r2SCAN linear response predicts that Ag3B7O13Br in F-43c (transition: Néel) has a linear-response Curie–Weiss temperature ΘCW of -66 K.